Calculated properties

Crystal	Space group	Theory	Result
KRuCl6	R-3	r2SCAN+rVV10	energy above the convex hull 1 meV/atom; E_coh 3.08 eV per atom; theoretical density 2.98 g cm⁻³
Fr2KGdCl6	Fm-3m	r2SCAN+rVV10	effective density of states for holes at T = 300 K 9.3e+20 cm^-3; ΔE to next VB (same spin) 0.00 eV; energy distance to the opposite-spin VBM 0.00 eV